F4NiSr in Cmc21, orthorhombic / a test of r2SCAN+U's magnetic order (no splitting calculated) (remark: not an altermagnet) / mean altermagnetic spin-splitting energy calculated with the HSE06 hybrid functional 0.000 eV